Calculated properties

optB86b-vdW predicts that zinc-blende indium(III) nitride has a unit cell volume of 126.5 Å³ and a number of atoms in the cell of 8.
r²SCAN predicts that Nb6Sc5MgO24 (P1) has a cell volume V (72 atoms) of 836.6 Å³.
r²SCAN+rVV10 predicts that ZnBaSi (P6_3/mmc) has a unit-cell volume (6 atoms) of 159.1 Å³.
r²SCAN+rVV10 predicts that PdAs2 (palladium diarsenide) (C2/c) has a unit-cell volume of 234.6 Å³, a number of formula units Z of 4 and a volume per atom of 19.55 Å³.